First-principles data

C12H8CuN2O4 (Cc) by r2SCAN+rVV10 shifted to the HSE06 gap => refractive index in the long-wavelength limit 1.62, electronic contribution to the dielectric constant 2.64, real part of the complex refractive index at 589 nm 1.65, double refraction at long wavelengths 0.068, birefringence Δn at 589 nm 0.075, constringence 33